DFT results

Task: estimate the r2SCAN+rVV10 result for C12H10Br2O3 in P-1.
Answer: energy above hull 318 meV/atom, cohesive energy 4.85 eV/atom and density 2.13 g/cm³

Task: estimate the LAK result for B6O in R-3m.
Answer: elastic constant C33 489 GPa, elastic constant C44 194 GPa and elastic constant C66 256 GPa

Task: estimate the r2SCAN + SOC result for conduction electrons in C10H18O4Pb in P-1 (remark: The electrons are so heavy that they may hop rather than move in bands, which the calculation assumes).
Answer: highest power factor over relaxation time (300 K) 3.3 ×10¹⁰ W/(m K² s), highest power factor over relaxation time (600 K) 4.2 ×10¹⁰ W/(m K² s) and highest power factor over relaxation time (900 K) 4.5 ×10¹⁰ W/(m K² s)

Q: What does r2SCAN+rVV10 give for C12H9NO4S2 in P-1?
A: The distance to the next valence band is 0.04 eV.

Q: What does r2SCAN give for LuCuO2 in R-3m?
A: The lattice constant a is 3.436 Å, the lattice constant c is 17.14 Å, the density is 7.689 g/cm³ and the mean distance to the nearest neighbour is 1.926 Å.

Task: estimate the HSE06 result for Ba3SiSe5 in I4/mcm.
Answer: calculated band gap 2.5 eV
Experimentally, Ba3SiSe5 (orthorhombic, Pnma) has a band gap of 2.58 eV.

Task: estimate the r2SCAN result for KCuPaS3 in Cmcm.
Answer: energy above hull 0.0 meV/atom, cohesive energy 4.87 eV/atom, density 4.88 g/cm³ and formation energy with spin-orbit coupling -1.534 eV/atom

Q: What does r2SCAN give for MgPd6Ga in Cmmm?
A: The formation energy is -0.5 eV/atom.

Task: estimate the r2SCAN + SOC result for SrTeO4 in I41/a.
Answer: valence spin splitting 0.00 meV, valence spin splitting coefficient α 0.00 eV Å, conduction spin splitting 0.00 meV and conduction spin splitting coefficient α 0.00 eV Å

Task: estimate the r2SCAN+rVV10 result for Ba2AgGaN in P21/m.
Answer: reflectance (450 nm) 32 %, reflectance (550 nm) 27 %, reflectance (633 nm) 36 % and reflectance (650 nm) 36 %

Task: estimate the r2SCAN result for PtGaF6 in P-1.
Answer: elastic constant (C45) -2.5 GPa, elastic constant (C46) 14.2 GPa and elastic constant (C56) 25.9 GPa

Q: What does r2SCAN shifted to the HSE06 gap give for K6Pb2O5 in P-1?
A: The onset of direct absorption at 1 per μm is 3.28 eV, the calculated onset above band gap is 0.19 eV, the onset of direct absorption at 10 per μm is 3.44 eV, the direct absorption at 589 nm is 0.00 per μm and the efficiency of an ideal solar cell 0.5 μm thick by direct absorption is 2.4 %.

Task: estimate the r2SCAN result for Rb2LiCuH4 in Fddd.
Answer: mean Bader basin volume (Rb) 30.0 Å³, mean Bader basin volume (Li) 3.5 Å³, mean Bader basin volume (Cu) 19.1 Å³ and mean Bader basin volume (H) 14.6 Å³

Task: estimate the r2SCAN+U result for Cu2CdB2O6 in P21/c.
Answer: largest spin moment within a sphere 0.71 μB and best other order less best altermagnet -2.9 meV per magnetic atom

Task: estimate the r2SCAN result for Y2PdAu3Al4 in P-4m2.
Answer: width of hyperbolic range 0.00 eV and mean interband ε2 from 800 to 2500 nm 32

Q: What does HSE06 give for K2RuF5 in C2/m?
A: The calculated band gap is 2.7 eV.